According to r2SCAN with HSE06 band edges, O vacancy in ilmenite-type MgSnO3 (R-3) (remark: further charges may be stable) has a N<sub>unpaired</sub> (q = +2) of 0.00, a N<sub>unpaired</sub> (q = +1) of 1 and a N<sub>unpaired</sub> (q = 0) of 0.00.
At the r2SCAN+U level, RbCr<sub>3</sub>O<sub>8</sub> (#12) shows a V/N of 15.6 A^3/atom.
At the HSE06 level, Sr<sub>18</sub>Co<sub>12</sub>O<sub>35</sub> (#1) shows a calculated E<sub>g</sub> of 2.39 eV.
At the AM05 level, KAlSeS (#5) shows an absorption edge at α = 10 μm⁻¹ of 4.161 eV, a 589 nm reflectivity of 13.51 %, a refractive index at a wavelength of 589 nm of 2.163, an Im(ñ) at 589 nm of 0.000, a refractive index at a wavelength of 193 nm of 2.388 and an Im(ñ) at 193 nm of 1.643.
According to r2SCANh, Mg<sub>2</sub>CdS<sub>2</sub>Te (#36) ((001) in-plane biaxial strain of +3%) has a calculated E<sub>g</sub> of 3.00 eV.
According to r²SCAN, Ca<sub>4</sub>YIn<sub>5</sub> (#123) has a free-carrier plasma energy without interband screening of 5.02 eV, a minimum principal-axis bare plasma energy ħω_p,min of 4.46 eV, a lowest plasmon frequency of 11.57 eV, a plasmonic figure of merit −ε′/ε″ at 633 nm of 0.31, a solar absorptance α<sub>s</sub> (opaque) of 36 % and a daylight transmittance of a 10 nm film of 26 %.
According to r²SCAN, Y<sub>4</sub>PtIn<sub>3</sub> (#123) (remark: metallic, and in good metals electrons carry most of the heat) has a K/μ of 2.55, a compressional wave velocity of 3.81 km s⁻¹, a transverse sound velocity of 1.93 km s⁻¹, a mean sound speed of 2.17 km s⁻¹, a characteristic Debye temperature Θ of 220 K and a minimum phonon thermal conductivity of 0.50 W m-1 K-1.
At the r2SCAN+U+rVV10 level, NaCuMnCl5 (C2/c) shows a mean Bader effective charge Q<sub>B</sub> of Na of 0.89 e, a mean Bader effective charge Q<sub>B</sub> of Cu of 0.96 e, a mean Bader effective charge Q<sub>B</sub> of Mn of 1.45 e and a mean Bader effective charge Q<sub>B</sub> of Cl of -0.66 e.
According to LDA, In<sub>2</sub>TeS<sub>4</sub> (#12) ((001) in-plane biaxial strain of -2.25%) (remark: without LO-TO splitting) has a maximum zone-center phonon frequency (no LO-TO splitting) of 353 cm⁻¹.
At the r2SCAN+rVV10 level, Ba<sub>8</sub>Cu<sub>3</sub>In<sub>4</sub>N<sub>5</sub> (#71) shows a free-carrier plasma energy without interband screening of 2.25 eV, a minimum principal-axis bare plasma energy ħω_p,min of 0.63 eV, a lowest plasmon frequency of 8.82 eV, a solar absorptance α<sub>s</sub> (opaque) of 59 %, a daylight transmittance of a 10 nm film of 36 % and a width of the energy range where the principal components of Re ε differ in sign of 0.59 eV.
At the optB88-vdW level, C<sub>4</sub>H<sub>3</sub>N<sub>3</sub> (#7) shows a calculated E<sub>g</sub> of 4.26 eV.
According to LDA, NbMnAs (#189) (remark: not the ground state; doubtful: it relaxed to a cell whose proportions differ from the given one's by over 8%) has a density of states N(E) averaged over approximately E<sub>F</sub> ± 0.2 eV of 0.881 states/eV per atom, a spin polarization P close to the Fermi level of -20.87 %, a shear modulus (VRH average) of 88.42 GPa, a VRH-averaged elastic modulus E of 236.2 GPa, a C<sub>11</sub> of 345.2 GPa and a C<sub>12</sub> of 160.1 GPa.
At the r2SCAN with HSE06 band edges level, In on Sn's site in TiSn2O4 (P42/mbc) (in the growth that favours it most) shows an energy of defect formation with the Fermi level at the gap centre of 0.85 eV.
At the r²SCAN level, Mg<sub>3</sub>ScAlN<sub>4</sub> (#10) shows a volumetric mass density of 3.18 g/cc, an energy above the convex hull of competing phases of 30 meV/atom and a cohesive energy of 4.87 eV/atom.
At the HSE06 level, AsTeCl (#158) shows a calculated smallest direct band-gap energy E<sub>g</sub>,dir of 2.03 eV.
According to r²SCAN, Sc4SnN2S (P-6m2) has a calculated E<sub>g</sub> of 0.00 eV.
At the r2SCAN+rVV10 level, amorphous Sb21S79 (remark: a learned potential made the glass; this method failed its lab check; its conductivities tend to be low) shows a κ<sub>AF</sub> at 100 K of 0.141 W m-1 K-1, a κ<sub>AF</sub> at 150 K of 0.153 W m-1 K-1, a κ<sub>AF</sub> at 200 K of 0.158 W m-1 K-1, a κ<sub>AF</sub> at 250 K of 0.161 W m-1 K-1, a κ<sub>AF</sub> at 400 K of 0.164 W m-1 K-1 and a κ<sub>AF</sub> at 500 K of 0.165 W m-1 K-1.
At the r²SCAN level, SrIrAl4 (Pmma) shows a Sr 4d partial density of states at the Fermi level per eV per Sr atom of 0.25, an Ir 5d partial density of states at the Fermi level per eV per Ir atom of 0.24 and an Al 3p partial density of states at the Fermi level per eV per Al atom of 0.25.
According to r2SCAN+rVV10, the (131) surface of Tb3AlS6 (Cmc21) has a surface energy per unit area of 0.87 J m⁻².
According to B3LYP, Bi<sub>2</sub>Si<sub>2</sub>O<sub>7</sub> (#12) has a calculated smallest direct band-gap energy E<sub>g</sub>,dir of 3.93 eV, a volumetric mass density of 6.19 g/cc and an energy above the convex hull of competing phases of 57 meV/atom.
According to r2SCAN with HSE06 band edges, a H interstitial defect in chalcopyrite BeSiAs<sub>2</sub> (in the growth regime where the defect forms most readily) has a formation energy in the +1 charge state with the Fermi level at the valence band maximum of 1.35 eV and a formation energy in the -1 charge state with the Fermi level at the valence band maximum of 3.04 eV.
According to r²SCAN, BiRe<sub>2</sub>O<sub>6</sub> (#15) has a density of states at the Fermi energy including spin-orbit interaction of 0.28 per eV per atom.
According to r²SCAN, YSc<sub>2</sub>Hf<sub>3</sub>N<sub>6</sub> (#12) ((010) in-plane biaxial strain of +1%) has a V/N of 12.1 A^3/atom.
According to DD-r2SCANH, MgCo2O4 (Fd-3m) has a lowest direct band-to-band transition energy minus band gap in DD-r2SCANH of 0.00 eV.